Computed values

crystal	symmetry	method	result
tetragonal CaLa₂Mg₅	I4/mmm, no. 139	r²SCAN	⟨q_Bader⟩(Ca) 1.16 e; ⟨q_Bader⟩(La) 0.61 e; ⟨q_Bader⟩(Mg) -0.48 e
LaPtAl	Pnma	r²SCAN	R(450 nm) 47 %; R(550 nm) 49 %; R(633 nm) 53 %; R(650 nm) 53 %
monoclinic InTa(PO₄)₂(SO₄)	Cc, no. 9	r²SCAN	P 3p orbital occupancy per atom 1.0; normalized first moment of the occupied P 3p projected density of states about the VBM -5.00 eV; S 3p orbital occupancy per atom 1.2; normalized first moment of the occupied S 3p projected density of states about the VBM -6.81 eV; O 2p orbital occupancy per atom 4.9; normalized first moment of the occupied O 2p projected density of states about the VBM -3.03 eV
monoclinic Cd₄HgTe₂Se₃	Cm, no. 8	Stillinger-Weber (force field)	Hill-averaged shear modulus GH 23.04 GPa; VRH Young's modulus 59.57 GPa; Poisson's ratio (Hill) 0.293; longitudinal sound velocity vl (polycrystalline) 3.538 km/s; isotropic aggregate VS 1.915 km/s; elastic-constant Debye temperature TD 204.3 K